Br6KPaTl (P-31c, trigonal)
functional: r²SCAN+rVV10 shifted to the HSE06 gap
ordinary index n_o at 589 nm (E ⊥ c): 1.79
refractive index n_c at 589 nm: 1.77